Computed values

BiTeF (P3m1), -0.8% uniaxial strain along [11-20]
functional: rVV10
remark: doubtful: it relaxed to a cell whose proportions differ from the given one's by over 8%
lowest optical-branch frequency at the BZ center (negative for an imaginary mode): 79.00 cm⁻¹

BeGeAsP (No. 9)
functional: HSE06 + SOC
conductivity-to-relaxation-time ratio (undoped, most conductive direction, 900 K): 0.0023 ×10¹⁸ per Ω m s
undoped conductivity-to-relaxation-time ratio in the second most conductive principal direction at 900 K: 0.0017 ×10¹⁸ per Ω m s
undoped σ/τ along the least conducting axis at 900 K: 0.0010 ×10¹⁸ per Ω m s

AgC6F5 (No. 63)
functional: r2SCAN+rVV10
vib. free energy (50 K): 112 meV/atom
vib. free energy (100 K): 110 meV/atom
vib. free energy (200 K): 100 meV/atom
vib. free energy (298 K): 84 meV/atom
vib. free energy (600 K): 6 meV/atom
vib. free energy (1000 K): -144 meV/atom

SiPF (No. 160)
functional: r2SCAN+rVV10 shifted to the HSE06 gap
n⊥c (λ = 589 nm): 2.56
refractive index at 589 nm for light polarized along c: 1.88

Na2H4Te2O7 (No. 2)
functional: r2SCAN meta-GGA
hull distance: 0.0 meV/atom
cohesive energy Ec: 3.69 eV/atom
D_calc: 3.56 g/cm3
formation energy E_f calculated with spin–orbit coupling (SOC): -1.293 eV/atom

YCo2Si (No. 63), (010) slab, terminated by a half layer of Y over Si
functional: r2SCAN meta-GGA
WF: 3.11 eV

In2Ga3P4As (No. 8)
functional: r2SCAN meta-GGA
a: 13.29 Å
b-axis lattice constant: 3.998 Å
lattice constant c: 9.845 Å

Ni5RhGe2 (Pbam)
functional: r2SCAN meta-GGA
Ni 3d PDOS per atom integrated over occupied states: 8.8
occupied Ni 3d band centre relative to EF: -2.04 eV
Rh 4d PDOS per atom integrated over occupied states: 8.4
occupied Rh 4d band centre relative to EF: -3.07 eV
Ge 4s PDOS per atom integrated over occupied states: 1.5
occupied Ge 4s band centre relative to EF: -9.72 eV

ZrTiCo11 (Imm2)
functional: r2SCAN meta-GGA
atomic volume: 12.1 Å^3/atom

junction between β-Ga1.5Al0.5O3 and β-Ga0.75Al1.25O3 grown on β-Al0.75Ga1.25O3(−201)
functional: a dielectric-dependent hybrid + SOC
remark: this method failed a lab check: barrier for holes
valence band offset (β-Ga1.5Al0.5O3 relative to β-Ga0.75Al1.25O3): 0.239 eV

Y3O2(SeO3)2Cl (No. 62), evaluated at temperature T = 600 K
functional: r2SCAN meta-GGA
lattice thermal conductivity along the a axis within a single 100 nm grain: 1.2 W/m-K
κL along b in a single 100 nm grain: 0.99 W/m-K
grain-interior phonon thermal conductivity parallel to c at 100 nm grain size: 1.1 W/m-K

CuAuIn2Te4 (No. 121), evaluated at temperature T = 300 K
functional: r2SCAN+rVV10
κph: 0.86 W/m-K
κL (isotopically pure): 0.87 W/m-K
lattice thermal conductivity of a polycrystal with 100 nm grains: 0.69 W/m-K
lattice thermal diffusivity: 0.67 mm²/s
heat capacity at constant volume (Cv): 1.29 MJ/(m³ K)
Cv-weighted anharmonic phonon linewidth as % of frequency: 5.5